Calculated properties

formula & symmetry & theory & zirconium site moment [μB] \\
\hline
ZrNi$_{15}$Zn$_{4}$ & P4/mmm, no. 123 & r²SCAN & -0.06 \\